First-principles data

At the r²SCAN level, Ca<sub>4</sub>RhSb (space group C2/c) shows a ρλ figure of merit along the worst transport axis of 86.9 ×10⁻¹⁶ Ω m² and a current spin polarization of 22 %.

At the r²SCAN level, Ti<sub>5</sub>W (space group P-62m) shows a ρλ figure of merit along the worst transport axis of 13.1 ×10⁻¹⁶ Ω m² and a current spin polarization of 19 %.

According to r²SCAN, Sc<sub>5</sub>AgGa<sub>2</sub> (space group I4/mcm) has a ρλ figure of merit along the worst transport axis of 36.2 ×10⁻¹⁶ Ω m².

According to r²SCAN, BiP2O7 (space group P21/c) has a ρλ figure of merit along the worst transport axis of 608 ×10⁻¹⁶ Ω m².

According to r²SCAN, ZrRh2Pt8 (space group C2/m) has a ρλ figure of merit along the worst transport axis of 14.8 ×10⁻¹⁶ Ω m² and a current spin polarization of -5 %.

According to r2SCAN+rVV10, Ta2NbSe2S4 (space group P3m1) has a ρλ figure of merit along the worst transport axis of 163 ×10⁻¹⁶ Ω m² and a current spin polarization of 24 %.

According to r²SCAN, Mg2AgAu4In (space group R-3m) has a ρλ figure of merit along the worst transport axis of 13.1 ×10⁻¹⁶ Ω m².

According to r2SCAN+rVV10, MnTaTe4 (space group P-3m1) has a ρλ figure of merit along the worst transport axis of 125 ×10⁻¹⁶ Ω m² and a current spin polarization of -9 %.

According to r²SCAN, TiZn<sub>5</sub> (space group Immm) has a ρλ figure of merit along the worst transport axis of 21.8 ×10⁻¹⁶ Ω m².

According to r²SCAN, Ca<sub>3</sub>Pt<sub>7</sub>Al<sub>2</sub> (space group R-3m) has a ρλ figure of merit along the worst transport axis of 27.6 ×10⁻¹⁶ Ω m².

At the r²SCAN level, BaNiPdGa (space group R3m) shows a ρλ figure of merit along the worst transport axis of 52.6 ×10⁻¹⁶ Ω m².

According to r²SCAN, Mg<sub>9</sub>In<sub>2</sub>Al (space group P4/mmm) has a ρλ figure of merit along the worst transport axis of 11.0 ×10⁻¹⁶ Ω m².

According to r²SCAN, LaY2ZrO (space group P4/mmm) has a ρλ figure of merit along the worst transport axis of 17.9 ×10⁻¹⁶ Ω m² and a current spin polarization of -6 %.

According to r2SCAN+U, Ba<sub>2</sub>FeInO<sub>6</sub> (space group P4/mmm) has a ρλ figure of merit along the worst transport axis of 77.6 ×10⁻¹⁶ Ω m² and a current spin polarization of 54 %.

At the r²SCAN level, Sc<sub>5</sub>Ge<sub>3</sub>S (space group P6<sub>3</sub>/mcm) shows a ρλ figure of merit along the worst transport axis of 39.6 ×10⁻¹⁶ Ω m².

According to r²SCAN, Hf<sub>2</sub>Co<sub>12</sub>P<sub>7</sub> (space group P-6) has a ρλ figure of merit along the worst transport axis of 118 ×10⁻¹⁶ Ω m² and a current spin polarization of 62 %.

At the r²SCAN level, La<sub>8</sub>Si<sub>5</sub>As (space group I-4) shows a ρλ figure of merit along the worst transport axis of 45.5 ×10⁻¹⁶ Ω m².

According to r²SCAN, Ti<sub>2</sub>Co<sub>2</sub>Sn (space group R-3m) has a ρλ figure of merit along the worst transport axis of 17.3 ×10⁻¹⁶ Ω m² and a current spin polarization of 3 %.

At the r²SCAN level, Sc<sub>2</sub>AuAl<sub>3</sub> (space group Pmm2) shows a ρλ figure of merit along the worst transport axis of 23.8 ×10⁻¹⁶ Ω m².

At the r2SCAN+rVV10 level, NiIrTe<sub>4</sub> (space group P2/m) shows a ρλ figure of merit along the worst transport axis of 40.8 ×10⁻¹⁶ Ω m².

According to r²SCAN, Sc<sub>3</sub>HfCu<sub>4</sub> (space group R-3m) has a ρλ figure of merit along the worst transport axis of 11.8 ×10⁻¹⁶ Ω m².

According to r2SCAN+rVV10, Y<sub>4</sub>GeBi<sub>2</sub> (space group I-42d) has a ρλ figure of merit along the worst transport axis of 66.3 ×10⁻¹⁶ Ω m² and a current spin polarization of 95 %.

At the r²SCAN level, Sr<sub>2</sub>Cu<sub>4</sub>AuSb<sub>3</sub> (space group P-4m2) shows a ρλ figure of merit along the worst transport axis of 60.1 ×10⁻¹⁶ Ω m².

At the r²SCAN level, Ir2Sn3 (space group P63/mmc) shows a ρλ figure of merit along the worst transport axis of 37.1 ×10⁻¹⁶ Ω m².